First-principles data

When Si0.96875Sn0.03125/Si0.53125Ge0.46875 on Si0.75Ge0.25(001) is calculated with HSE06+SOC, the ΔEc (Si0.53125Ge0.46875 relative to Si0.96875Sn0.03125) is 0.255 eV, the ΔEv (Si0.96875Sn0.03125 relative to Si0.53125Ge0.46875) is -0.317 eV, the calculated band gap Eg of Si0.96875Sn0.03125 is 0.982 eV and the calculated band gap Eg of Si0.53125Ge0.46875 is 0.920 eV.